DFT results

monoclinic Ca2ZnSn2 intermetallic [C2/m, #12] by hybrid DFT (HSE06) → volume of the conventional unit cell (20 atoms) 536.0 Å³, volume per atom 26.80 Å³